Calculated properties

## Zr2GeN4 (Cmmm)
r²SCAN results
net magnetic moment: 0.00 μB per formula unit